r2SCAN run on La₂Cu₃Au₂ in C2/m finished: density of states at the Fermi energy = 0.51 per eV per atom
r2SCAN run on VMnIrRh in Pmmm, +4.5% biaxial strain in the (001) plane (remark: doubtful) finished: theoretical E_gap = 0.00 eV
PBEsol run on Ag₂CdSnTe₄ in I-42m, Te-site I, 1 in 16 (remark: doubtful) finished: energy of substitution = -0.29 eV
r2SCAN run on SrAg₂InGe in Imm2 finished: small-sphere absorption in water over the 400–700 nm range = 14 μm²/μm³, small-sphere absorption in water over the 700–1350 nm range = 7.3 μm²/μm³
r²SCAN with spin–orbit coupling run on AlSiTe in R-3m (remark: The undoped crystal's own electrons and holes change the coefficient by 10 μV/K or more up to 10¹⁸ per cm³ at 900 K, and the second set's often at heavier doping and lower temperature too. Those values hang on the gap, and on giving electrons and holes the same relaxation time. r2SCAN usually makes a gap too narrow. HSE06 gives these bands a gap of 1.44 eV) finished: conductivity-to-relaxation-time ratio (undoped, a direction, 600 K) = 0.00011 ×10¹⁸ per Ω m s, conductivity-to-relaxation-time ratio (undoped, a direction, 900 K) = 0.0081 ×10¹⁸ per Ω m s, intrinsic c-axis conductivity per unit relaxation time (σc/τ) at T = 600 K = 0.00026 ×10¹⁸ per Ω m s, intrinsic c-axis conductivity per unit relaxation time (σc/τ) at T = 900 K = 0.017 ×10¹⁸ per Ω m s
PBEsol run on Sc6TeO4 in C2/m finished: enthalpy of formation = -2.23 eV atom⁻¹
r2SCAN run on LaMnPdSi₂ in I-4m2 finished: Curie temp. = 316 K, magnetic ordering temperature in the mean-field approximation = 415 K, Weiss temperature θW = 415 K, energy width of the spin-wave spectrum = 90 meV
r2SCAN run on Mn₅Pd₄Au in P4/mmm finished: largest on-site spin moment (sphere-integrated) = 4.15 Bohr magnetons
r2SCAN run on Zn₃ScGaO₆ in R3m, at 600 K finished: median heat-carrier MFP = 29 nm, κ-weighted median phonon speed = 2.9 km s⁻¹, median lifetime of the phonons responsible for heat conduction = 10 ps
PBEsol run on MgHg₂Se₃(100) surface in Imm2, 8.6 Å film finished: surface energy per unit area = 0.28 J m⁻²
r2SCAN run on Tb₂Ni₅C₃ in P4/mbm finished: density of states at the Fermi energy = 0.28 per eV per atom
r2SCAN run on ordered CdTe₀.₂Se₀.₈(120) surface in I-4 finished: surface IP = 5.84 eV
r2SCAN run on ε-Fe₂N finished: small-sphere absorption in water over the 400–700 nm range = 16 μm²/μm³, small-sphere absorption in water over the 700–1350 nm range = 5.4 μm²/μm³
r2SCAN run on Na₄Ga₂S₅ in P2₁/c finished: ΔE_hull = 0.0 meV/atom, cohesive energy Ec = 3.46 eV atom⁻¹, D_calc = 2.69 g/cm3
r2SCAN run on Ca4In3 in R-3 finished: bulk elastic modulus = 35 GPa
HSE06 run on Rb₃Tl₂I₅ in C2/m, interstitial I finished: E(+1/0) - E_VBM = 1.24 eV, E_CBM - E(+1/0) = 2.56 eV, E(0/−1) - E_VBM = 1.39 eV, E_CBM - E(0/−1) = 2.41 eV
r2SCAN run on CaPd2Ga5 in Immm finished: shear modulus G = 32.9 GPa, modulus of elasticity = 87.7 GPa, Poisson's ratio = 0.33, D_calc = 6.93 g/cm3, bulk modulus −V(∂P/∂V) = 85.4 GPa, A^U = 0.26
r²SCAN+rVV10 run on CuGaBrCl3 in P1 finished: maximum phonon wavenumber = 378 cm-1, maximum ωLO(Γ) = 378 cm-1, average phonon wavenumber = 160 cm-1, Debye characteristic temperature from the first moment of the phonon spectrum = 307 K, largest gap in the vibrational density of states (VDOS) = 64 cm-1, ZPVE = 29.8 meV/atom
SevenNet-l3i5 (machine-learned potential) run on Ti2FeIr in P4/mmm finished: bulk elastic modulus = 214 GPa
r2SCAN run on interface between nickel arsenide and gallium nitride (0001) finished: interfacial energy γ = 1.54 J m⁻²
r²SCAN+rVV10 shifted to the HSE06 gap run on Ag3Br5 in P-1 finished: refractive index at 589 nm in a direction 40° from the a axis = 2.11, principal refractive index at 589 nm (44° from b) = 2.18, principal index of refraction at λ = 589 nm with vibration direction 14° from c = 5.44
r²SCAN+rVV10 run on Ga2Se5 in I4/m finished: ΔE_hull = 39 meV/atom, cohesive energy Ec = 3.25 eV atom⁻¹, D_calc = 5.21 g/cm3
r2SCAN run on Sr2GdOsO6 in C2/m finished: V/N = 14.1 Å^3/atom
SevenNet-0 (machine-learned potential) run on NaHS in I4/m, -1.2% biaxial strain in the (001) plane finished: strain energy = 0.829 meV/atom, average in-plane normal stress (+ tensile, − compressive) = -0.617 GPa
LDA run on Fe₇Al in I4/mmm, +3.6% biaxial strain in the (001) plane finished: strain energy = 20.59 meV/atom, average in-plane normal stress (+ tensile, − compressive) = 8.260 GPa
r2SCAN run on BiInAl₂S₆ in C2/c finished: average electron effective mass = 0.85 m_0
HSE06 run on CS₂ in P4₂/mnm (remark: doubtful) finished: mh* (harmonic average over directions) = 1.135 m_0
PBE0 run on hexagonal La₂O₃ in P-3m1, H–Ge complex (Hᵢ–Ge_La) (remark: the host may rearrange around Ge_La–H_i(0); the host may rearrange around Ge_La–H_i(-2)) finished: E(0/−2) - E_VBM = 4.14 eV
HSE06 run on C20H14CuN10O14S4 in P-1 finished: theoretical E_gap = 2.68 eV
r2SCAN run on PdAuGa₃ in Immm finished: CIELAB lightness = 88, CIELAB a* = -1, CIELAB yellow-blue coordinate b* = 4, chroma (C*ab) = 4
r2SCAN run on YAu3Al2 in Cmmm finished: principal component of the electric field gradient at the yttrium site = 5.73 ×10²¹ V/m², asymmetry parameter of the electric field gradient at Y = 0.74, principal component of the electric field gradient at the aluminum site = 0.53 ×10²¹ V/m², asymmetry parameter of the electric field gradient at Al = 0.92, abs(CQ) for Al = 1.87 MHz, position of the highest-frequency peak in the aluminum NQR spectrum = 0.502 MHz
r²SCAN+rVV10 run on Sm₄AlSe₂(012) surface in Cmcm finished: work function Φ = 3.61 eV